Calculated properties

BiLaS₃ (space group P2₁/m, monoclinic) by r²SCAN+rVV10 → energy above the convex hull 45 meV atom⁻¹, crystal binding energy relative to isolated atoms 4.66 eV/atom, density 5.68 g/cm3, DFT+SOC formation energy -1.393 eV/atom
Bi₂AuK₃ (space group C2/c, monoclinic) by r²SCAN+rVV10 → energy above the convex hull 45 meV atom⁻¹, crystal binding energy relative to isolated atoms 2.39 eV/atom, density 5.71 g/cm3, DFT+SOC formation energy -0.424 eV/atom
BiH₃S₃O₁₂ (space group P6₃, hexagonal) by r²SCAN → energy above the convex hull 0.0 meV atom⁻¹, crystal binding energy relative to isolated atoms 4.07 eV/atom, density 3.73 g/cm3, DFT+SOC formation energy -1.285 eV/atom
TiVRhAl (space group F-43m) by r²SCAN → energy above the convex hull 0.0 meV atom⁻¹, crystal binding energy relative to isolated atoms 5.37 eV/atom, density 6.54 g/cm3
Mn₂BaSi₂O₇ (space group C2/c, monoclinic) by r²SCAN+U → energy above the convex hull 0.0 meV atom⁻¹, density 4.15 g/cm3
ZrBaCl₆ (space group C2/c, monoclinic) by r²SCAN+rVV10 → energy above the convex hull 0.0 meV atom⁻¹, crystal binding energy relative to isolated atoms 4.51 eV/atom, density 3.22 g/cm3 [expt.: ZrBaCl6 (phase not stated): density 3.15 g/cm³ (298 K)]
C₇H₅BF₂O₃ (space group P2₁/c, monoclinic) by r²SCAN+rVV10 → energy above the convex hull 339 meV atom⁻¹, crystal binding energy relative to isolated atoms 5.28 eV/atom, density 1.76 g/cm3
MgCu₂F₈ (space group P2₁/c, monoclinic) by r²SCAN → energy above the convex hull 103 meV atom⁻¹, crystal binding energy relative to isolated atoms 3.66 eV/atom, density 3.85 g/cm3
PaCeN₂Te (space group I4mm, tetragonal) by r²SCAN → energy above the convex hull 0.0 meV atom⁻¹, crystal binding energy relative to isolated atoms 6.38 eV/atom, density 8.48 g/cm3, DFT+SOC formation energy -1.946 eV/atom
Sm2NiMnO6 (space group P21/c) by r²SCAN+U (remark: 4f levels left out) → energy above the convex hull 0.0 meV atom⁻¹, density 7.55 g/cm3, total magnetic moment without the 4f contribution 5 μB per formula unit
Cs2WCl2F4 (space group C2/m) by r²SCAN+U+rVV10 → energy above the convex hull 4 meV atom⁻¹, density 4.77 g/cm3
Li4HfGeO6 (space group C2) by r²SCAN → energy above the convex hull 47 meV atom⁻¹, crystal binding energy relative to isolated atoms 5.32 eV/atom, density 5.56 g/cm3, DFT+SOC formation energy -2.522 eV/atom
NpCsSe₂ (space group P6₃/mmc, hexagonal) by r²SCAN+rVV10 → energy above the convex hull 0.0 meV atom⁻¹, crystal binding energy relative to isolated atoms 4.58 eV/atom, density 6.47 g/cm3, DFT+SOC formation energy -1.753 eV/atom
NiZnMg₃₀O₃₂ (space group P4/mmm, tetragonal) by r²SCAN+U → energy above the convex hull 3 meV atom⁻¹, density 3.81 g/cm3
RbAmO2 (space group R-3m) by r²SCAN → energy above the convex hull 0.0 meV atom⁻¹, crystal binding energy relative to isolated atoms 4.72 eV/atom, density 8.12 g/cm3, DFT+SOC formation energy -2.590 eV/atom
GaIn₂CeI₆ (space group R3, rhombohedral) by r²SCAN+U → energy above the convex hull 64 meV atom⁻¹, density 4.34 g/cm3
Ba₃As₄ (space group Fdd2, orthorhombic) by r²SCAN+rVV10 → energy above the convex hull 0.0 meV atom⁻¹, crystal binding energy relative to isolated atoms 3.92 eV/atom, density 5.16 g/cm3
BaSi₂S₅ (space group Fd3̄m, cubic) by r²SCAN+rVV10 → energy above the convex hull 0.0 meV atom⁻¹, crystal binding energy relative to isolated atoms 4.69 eV/atom, density 2.96 g/cm3
C₃₄H₂₂N₆O₁₄Zn₄ (space group P1̄, triclinic) by r²SCAN+rVV10 → energy above the convex hull 201 meV atom⁻¹, crystal binding energy relative to isolated atoms 5.27 eV/atom, density 2.13 g/cm3
RbInS2 (space group C2/c) by r²SCAN+rVV10 → energy above the convex hull 0.0 meV atom⁻¹, crystal binding energy relative to isolated atoms 3.58 eV/atom, density 3.73 g/cm3
Ba₂UO₁₀P₂ (space group P1̄, triclinic) by r²SCAN → energy above the convex hull 0.0 meV atom⁻¹, crystal binding energy relative to isolated atoms 6.09 eV/atom, density 5.12 g/cm3, DFT+SOC formation energy -3.117 eV/atom
HfMg₆S₈ (space group Fm3̄m, cubic) by r²SCAN → energy above the convex hull 10 meV atom⁻¹, crystal binding energy relative to isolated atoms 4.38 eV/atom, density 3.40 g/cm3, DFT+SOC formation energy -1.692 eV/atom
SrSiO₃ (space group P2₁2₁2₁, orthorhombic) by r²SCAN → energy above the convex hull 45 meV atom⁻¹, crystal binding energy relative to isolated atoms 6.22 eV/atom, density 3.82 g/cm3 [expt.: SrSiO3 (monoclinic, C2/c): density 3.65 g/cm³]
Mg₃Yb₄H₁₄ (space group P6̄2m, hexagonal) by r²SCAN → energy above the convex hull 14 meV atom⁻¹, crystal binding energy relative to isolated atoms 2.70 eV/atom, density 5.95 g/cm3, DFT+SOC formation energy -0.508 eV/atom